Computed values

Within r²SCAN, a-HfO2 covered by Ca3Ti (remark: a learned potential made the glass; this method failed a lab check: effective work function on HfO₂) is found to have a metal gate effective work function of 3.23 eV.
Within r²SCAN, a-ZrO2 covered by largely disordered Zr3Ti, with 4.5 interfacial O atoms per nm² (remark: a learned potential made the glass; this method failed its lab check) is found to have a metal gate effective work function of 3.546 eV.